Simulation summary

Formula & Symmetry & Functional & Result \\
\hline
Cs2MnBr5 & P4/mmm & r2SCAN & cell volume (Z = 1) 309.8 Å³ \\
Cr3Si-type triniobium aluminide & - & BLYP & cell volume (8 atoms) 145.4 Å³; volume per atom 18.18 Å³ \\
SnSi$_{4}$C$_{5}$ & I$\bar{4}$ & PBE & cell volume 229.3 Å³; number of atoms in the cell 20 \\
BaCaAg$_{2}$Sn$_{2}$ & C2 & PBEsol & cell volume 316.5 Å³; number of atoms in the cell 12; volume per atom 26.37 Å³ \\
WFePt6 & P4/mmm & HISS & cell volume 118.4 Å³; number of atoms in the cell 8 \\
Zr$_{5}$NbC$_{2}$N$_{4}$ & Amm2 & MACE-MPA-0 (machine-learned potential) & cell volume (24 atoms) 319.4 Å³ \\
WVO$_{4}$ & Cmmm & WC & cell volume (12 atoms) 125.9 Å³ \\
Ca$_{3}$Au$_{5}$ & P$\bar{6}$2m & r2SCAN & cell volume 182.1 Å³; number of formula units Z 1 \\
CaCuAuSn$_{2}$ & P2/c & r2SCAN & cell volume 456.9 Å³; number of formula units Z 4 \\
TiNb2Ru2N5 & P3m1 & r2SCAN & cell volume (Z = 1) 104.9 Å³ \\
Ni$_{7}$Sn & P$\bar{6}$m2 & SevenNet-0 (machine-learned potential) & cell volume (8 atoms) 94.42 Å³ \\
rock salt potassium bromide & Fm$\bar{3}$m & PET-OMAD-S (machine-learned potential) & cell volume 280.9 Å³; number of atoms in the cell 8 \\